First-principles data

* Ag7Bi3 intermetallic (C2/m, #12): SevenNet-0 (machine-learned potential) Hill shear modulus 4.28 GPa, Young's modulus E in the Hill approximation 12.48 GPa, ν_VRH 0.459, longitudinal acoustic velocity (polycrystalline average) 2.341 km/s, transverse sound velocity v_t of the polycrystalline aggregate 0.646 km/s, Θ_D (elastic) 77.86 K
* Pd6Co (C2/m): MACE-MPA-0 (machine-learned potential) Hill shear modulus 55.97 GPa, Young's modulus E in the Hill approximation 150.1 GPa, ν_VRH 0.341, longitudinal acoustic velocity (polycrystalline average) 4.574 km/s, transverse sound velocity v_t of the polycrystalline aggregate 2.247 km/s, Θ_D (elastic) 305.1 K